[r2SCAN+rVV10] Bi2HgTe3 (space group R-3m): shear modulus = 13 GPa, Young's modulus = 32 GPa
[HSE06] BiAlIrO6 (space group P312): net magnetic moment = 0.0 μB/atom